Calculated properties

Crystal & Symmetry & Case & Method & Remark & γ$_{surf}$ [J/m²] \\
\hline
AsNb$_3$Te$_3$ & P6$_3$/m & (11-20) slab, outermost layer Te, subsurface NbTe$_2$, Nb and Nb & r2SCAN & - & 0.92 \\
cobalt diselenide & C2/m & (001) slab, 8.0 Å slab & HSE06 & doubtful: it includes the strain energy of another functional's geometry & 0.78 \\
Ga$_4$LaSc$_2$ & Immm & (100) slab, 8.1 Å slab & r2SCAN & - & 1.37 \\
TiNiSi-type CoGeMn & - & (101) slab, outermost layer Ge, subsurface Mn & r2SCAN & - & 1.44 \\